Computed values

Formula	Space group	Theory	Hydrostatic bulk modulus [GPa]
Ca$_4$Ti$_3$O$_{10}$	Pbca	r²SCAN	165
Co2GeS4	Fd-3m	r²SCAN	99.8